DFT results

crystal, symmetry, system, theory, remark, result
beta-dicalcium silicate, -, point defect V_Si, r²SCAN with HSE06 band edges, further charges may be stable, (2-/3-) level relative to the valence band maximum 3.14 eV; (2-/3-) level's depth below the conduction band minimum 3.50 eV; (3-/4-) level relative to the valence band maximum 3.25 eV; (3-/4-) level's depth below the conduction band minimum 3.39 eV
WAlScO6, #163, -, DFT-r2SCAN, without LO-TO splitting, maximum zone-center phonon frequency (no LO-TO splitting) 829 cm-1